Calculated properties

When the 99Ru Mössbauer spectrum of Y2RuAu in P4/mmm is calculated with DFT-r2SCAN, the δ_IS (Ru, rel. to Ru metal) is -0.11 mm/s, the Ru quadrupole interaction eQV_zz is 0.37 mm/s, the electric field gradient V_zz at Ru is 4.72 ×10²¹ V/m² and the η_Q(Ru) is 0.00.
We ran r²SCAN+rVV10 on InSn3Te4 in P4/mmm and found that its electric field gradient V_zz at In is 1.49 ×10²¹ V/m², its η_Q(In) is 0.00, its abs(C_Q) for In is 27.8 MHz and its highest pure quadrupole resonance frequency of indium is 4.64 MHz.
We ran DFT (LDA) on TiCu3 in P4/mmm (remark: doubtful) and found that its magnetization M is 0.00 μ_B/atom.
When NaAgPuSe3 in Cmcm is calculated with r²SCAN+rVV10 shifted to the HSE06 gap, the calculated absorption threshold measured from the band-gap energy is 0.31 eV, the lowest photon energy with direct absorption coefficient α_dir ≥ 10 μm⁻¹ is 1.34 eV, the linear absorption coefficient (direct transitions, 589 nm) is 26 per μm and the theoretical maximum power conversion efficiency of a 0.5 μm thick solar cell from direct absorption is 21.9 %.
When scheelite yttrium niobate (under uniaxial strain of -0.75% in the [001] direction) is calculated with DFT-r2SCAN, the softest optical mode frequency at q = 0 (negative if unstable) is 112.1 1/cm, the direction-averaged optical dielectric constant is 4.437, the orientationally averaged refractive index in the long-wavelength limit is 2.106 and the optical anisotropy Δn (n_e − n_o) is -0.067.
We ran DFT-r2SCAN on Co2Ni6Rh in C2/m and found that its partial DOS of Co 3d states at E_F per eV and Co atom is 1.02, its partial DOS of Ni 3d states at E_F per eV and Ni atom is 0.82 and its partial DOS of Rh 4d states at E_F per eV and Rh atom is 0.70.
When ZrIrBi in F-43m is calculated with DFT-r2SCAN, the C11 is 233 GPa, the C12 is 103 GPa and the C44 is 61.7 GPa.
When Zr2Se3 in C2/m is calculated with DFT-r2SCAN, the V/N is 23.2 Å^3/atom.
We ran DFT-r2SCAN on Zn3GaRhO6 in R3m (remark: signs depend on the cell's orientation) and found that its linear electrooptic coefficient r51 (ionic term) is -0.04 pm/V, its linear electrooptic coefficient r13 (ionic term) is -0.07 pm/V, its linear electrooptic coefficient r33 (ionic term) is -0.42 pm/V and its linear electrooptic coefficient r22 (ionic term) is -0.14 pm/V.
When UCoP2 in P4/nmm is calculated with DFT-r2SCAN, the E_form is -0.88 eV per atom.
We ran DFT-HSE06 on O on As's site in In8As7P in F-43m (site 4a at 0 0 0) (remark: further charges may be stable) and found that its donor level (+/0) above E_v is 0.53 eV and its donor ionization energy (+/0) is 0.00 eV.
We ran vdW-DF2 on Cd2Si in Fm-3m and found that its E_form is 0.29 eV per atom.
When Ba2CuTaO6 in Fm-3m is calculated with r²SCAN+U, the shear modulus of elasticity is 87 GPa and the Young modulus is 218 GPa.
When a hydrogen–silicon defect pair (H_i–Si_Ga) in zincblende gallium arsenide in F-43m is calculated with DFT-r2SCAN, the transition level (2+/0) above E_v is 0.03 eV.
We ran DFT-r2SCAN on Ca4InSn3 in Pmm2 and found that its density of states at the Fermi energy is 0.23 per eV per atom.
We ran HSE06 + spin-orbit coupling on ordered Bi2Se0.5S2.5 in C2/m and found that its intrinsic thermopower along the third most conductive direction at 300 K is 614 μV K⁻¹, its intrinsic thermopower along the third most conductive direction at 600 K is 486 μV K⁻¹ and its intrinsic thermopower along the third most conductive direction at 900 K is 387 μV K⁻¹.